DFT results

tetragonal Sr4Mg5La in P4/mmm was studied in PBEsol, where its volume per atom equals 34 Å3/atom.
Within r2SCAN, rhombohedral Mn2AlCr3Se8 in R-3m is found to have a m*_DOS (electrons) of 0.97 m0, an electron effective density of states (Nc) at 300 K of 2.4e+19 cm⁻³, an energy difference from the first conduction band to the next with the same spin of 0.01 eV, a separation between E_c↑ and E_c↓ of 0.18 eV, an effective mass (holes) of 1.2 m0 and a hole DOS effective mass of 1.5 m0.